Computed values

Ba₄Ca₅Sr₂ [C2/m] by r²SCAN → d_NN(Ba–Ca) 3.97 Å, d_NN(Ba–Sr) 4.01 Å, NN Ca–Ca separation 4.02 Å
Cs₂La₂Se₆Zr [C2/m] by r²SCAN+rVV10 → per-atom electron population of the occupied Cs(5p) states 6.0, centroid of the occupied Cs 5p PDOS (E_VBM = 0) -7.98 eV, per-atom electron population of the occupied La(5d) states 1.8, per-atom electron population of the occupied La(4f) states 0.2, centroid of the occupied La 4f PDOS (E_VBM = 0) -0.75 eV, per-atom electron population of the occupied Zr(4d) states 2.5
B₂GaTa₅ [I4/mcm] by r²SCAN → L* value 75, color coordinate a* 0.00, b* 3, C* 3
Co₆Fe₅Mn [Immm] by r²SCAN → average volume per atom 11.5 Å^3/atom
ScPt2Al [Fm-3m] by r²SCAN → K_0 169 GPa
Al₂MgSr [Cmcm] by r²SCAN → Mg quadrupolar coupling constant C_Q (absolute value) 0.276 MHz, highest nuclear quadrupole resonance frequency of magnesium 0.076 MHz, EFG tensor eigenvalue V_zz for Al -1.14 ×10²¹ V/m², aluminum electric field gradient (EFG) asymmetry parameter 0.31, Al quadrupolar coupling constant C_Q (absolute value) 4.06 MHz, highest nuclear quadrupole resonance frequency of aluminum 1.20 MHz
Ag₂CdIn [Pmm2] by r²SCAN → crystal density 9.48 g/cm3, E_compound − E_competing phases 18 meV atom⁻¹, energy of cohesion 2.35 eV per atom, DOS at the Fermi level 0.25 per eV per atom
wolframite-type MgMoO₄, cobalt-on-magnesium substitution (Co_Mg) by r²SCAN with HSE06 band edges (remark: further charges may be stable) → E_ZPL (electron capture, initial charge +1) 2.07 eV, d_FC (electron capture, initial charge state +1) 0.69 eV, ⟨ħω⟩ (e⁻ capture, initial q = +1) 70 meV, lower bound on the Huang–Rhys factor S for electron capture in charge state +1 9.7, emission peak energy for radiative electron capture in charge state +1 1.38 eV